DFT results

crystal	symmetry	system	theory	remark	result
reidite (zirconium silicate)	-	zirconium on the silicon site (ZrSi), in the growth that favours it most	r²SCAN with HSE06 band edges	-	formation energy with Fermi level in mid gap 0.95 eV
Cl$_{6}$Cs$_{2}$GeZn	#225	-	HISS	-	bulk modulus 36 GPa
Ce2HSe2F	P-6m2	-	DFT-r2SCAN	-	field gradient Vzz (F) -5.01 ×10²¹ V/m²; field gradient's asymmetry (F) 0.06
BiAsO3	P21/c	-	r²SCAN shifted to the HSE06 gap	-	onset of direct absorption at 1 per μm 3.49 eV; computed onset above band gap 0.20 eV; onset of direct absorption at 10 per μm 4.01 eV; direct absorption at 589 nm 0.00 per μm; efficiency of an ideal solar cell 0.5 μm thick by direct absorption 1.2 %
AlHgSc$_{2}$	#225	on the lattice of Sc2AlIn	PET-OMat-S (machine-learned potential)	-	lowest optical phonon at the zone centre (negative if imaginary) 107.0 cm⁻¹
Cs$_{5}$InP$_{4}$Se$_{12}$	#84	-	r²SCAN+rVV10	-	mean Bader charge (Cs) 0.81 e; mean Bader charge (In) 1.22 e; mean Bader charge (P) 0.44 e; mean Bader charge (Se) -0.59 e
Pd$_{3}$RuSc$_{10}$	#194	-	DFT-r2SCAN	-	magnetic moment 0.1 μB/atom
Eu$_{2}$N$_{3}$Si	#64	-	DFT-r2SCAN	-	magnetisation 1.81 T; spin polarisation at Fermi level 100 %
BaFGaSb	#129	(101)-oriented surface, 8.3 Å film	TM	-	surface ionization energy 3.9 eV
Cd$_{2}$Pb$_{3}$S$_{5}$	#12	-	DFT-r2SCAN	-	hole mass (harmonic mean over directions) 0.289 m_e
InFeF3	Pm-3m	Rh substituting for Fe, 1 in 7	BEEF-vdW	doubtful: it includes the strain energy of another functional's geometry	substitution energy 1.3 eV
AsBaFe$_{2}$P	#107	-	DFT-r2SCAN	-	bulk modulus 62 GPa
HfS$_{2}$Se$_{2}$V	#156	4 + 4 superlattice	rMS-RPBEl	doubtful: it includes the strain energy of another functional's geometry	formation energy -1.0 eV/atom
Ag$_{2}$CdGeS$_{4}$	#121	(100)-oriented surface, 8.4 Å film	DFT-HSE06	-	surface electron affinity 5.2 eV
Si$_{3}$Sn$_{4}$	#160	-	GFN1-xTB (tight binding)	-	volume 28 Å³/atom
NaPd$_{2}$S$_{3}$	#164	-	DFT-r2SCAN	-	nearest neighbours (Pd–S) 2.34 Å; nearest neighbours (Na–S) 2.94 Å
CdOSrTe	#186	on the lattice of SrZnOTe	DFT-r2SCAN	-	lowest optical phonon at the zone centre (negative if imaginary) 45.71 cm⁻¹; mean electronic relative permittivity 5.646; long-wavelength refractive index (mean over directions) 2.376
Al$_{4}$CaIrSi$_{2}$	#123	nickel dopant on a silicon site (NiSi), 1 in 8	DFT-HSE06	-	density of states within about 0.4 eV of the Fermi level 0.232 states/eV per atom
OSeZn$_{2}$	#122	(110)-oriented surface, 7.2 Å film	HSE12	-	surface electron affinity 3.7 eV
VO2Br	P21/m	-	DFT-HSE06	-	computed band gap 2.5 eV
CsLiPaS3	Cmcm	-	r²SCAN+rVV10	-	band centre from the valence band top (filled shells, S 3p) -3.41 eV
β-zinc tetraborate	-	-	DFT-r2SCAN	-	shear modulus 137 GPa; Young's modulus 346 GPa; Poisson ratio 0.26; density 4.05 g/cm³; hydrostatic bulk modulus 236 GPa; universal anisotropy index 0.15
In (101)/LuIr$_{2}$ (111) stack, lattice match 3	-	-	r²SCAN+rVV10	-	work of separation 2.50 J/m²; shortest distance across 2.66 Å; contact potential -1.55 eV
F$_{5}$FrPb	#74	-	DFT-r2SCAN	-	nearest neighbours (Pb–F) 2.03 Å; nearest neighbours (Fr–F) 3.08 Å
Ca$_{2}$Pd$_{5}$SbZn$_{2}$	#127	-	DFT-r2SCAN	-	resistivity times mean free path along worst axis 38.9 ×10⁻¹⁶ Ω m²
Sr2YbRuO6	P21/c	-	DFT-r2SCAN	-	energy above hull 0.0 meV/atom; cohesive energy 5.54 eV/atom; density 6.76 g/cm³; formation energy with spin-orbit coupling -2.657 eV/atom
CeHfNi$_{2}$	#38	-	DFT-r2SCAN	-	shear modulus 35 GPa; Young's modulus 95 GPa
MoRhTi$_{2}$	#123	-	DFT-r2SCAN	-	reflectance (450 nm) 61 %; reflectance (550 nm) 62 %; reflectance (633 nm) 65 %; reflectance (650 nm) 65 %
wadeite-type O$_{9}$Rb$_{2}$Si$_{3}$Sn	-	-	DFT-r2SCAN	-	field gradient Vzz (Si) 3.35 ×10²¹ V/m²; field gradient's asymmetry (Si) 0.83
Y$_{0.492}$Ho$_{0.508}$N	#225	randomly mixed alloy	DFT-r2SCAN	-	formation energy -2.0 eV/atom
AsC$_{2}$Hf$_{4}$Sb	#187	antimony-121 Mössbauer spectra	DFT-r2SCAN	-	isomer shift against InSb (Sb) 0.52 mm/s; quadrupole coupling (Sb) 8.35 mm/s; field gradient Vzz (Sb) -19.0 ×10²¹ V/m²; field gradient's asymmetry (Sb) 0.00
Ag$_{2}$CdS$_{4}$Si	#31	fluorine dopant on a sulfur site (FS), site 2a at 0 0.39 0.87	r²SCAN with HSE06 band edges	-	zero phonon line (hole capture at charge -1) 1.31 eV; relaxation energy (hole capture at charge -1) 0.32 eV; mean phonon energy (hole capture at charge -1) 28 meV; lower bound on the Huang Rhys factor (hole capture at charge -1) 11.1; classical barrier to nonradiative capture (hole capture at charge -1) 0.79 eV; emission peak if radiative (hole capture at charge -1) 1.00 eV